Crystal & Space group & System & Method & Transition level above valence band (0/-1) [eV] & Transition level below conduction band (0/-1) [eV] \\
\hline
wurtzite AlSb & P6$_3$mc & substitutional carbon on the antimony site (CSb) & DFT-HSE06 & 0.05 & 1.59 \\